Computed values

We ran r²SCAN with HSE06 band edges on oxygen replacing arsenic (O_As) in GaAl3As4 (P-43m) and found that its E(0/+) - E_VBM is 1.26 eV, its E_CBM - E(0/+) is 0.64 eV, its E(-/0) - E_VBM is 1.29 eV and its E_CBM - E(-/0) is 0.61 eV.
When ytterbium ruthenate (Yb2Ru2O7) (Fd-3m) is calculated with r2SCAN, the N(EF) including spin-orbit coupling is 0.80 per eV per atom.
We ran r²SCAN+rVV10 on NdBO3(101) [Pnma] deposited on ZrO2(100) [Pca21] and found that its separation work is 1.53 J/m^2, its shortest nearest-neighbor distance across the interface is 1.55 Å and its interfacial dipole energy is -1.26 eV.
We ran r2SCAN on Ba2Zn2Si (C2/m) and found that its bulk modulus B is 31 GPa.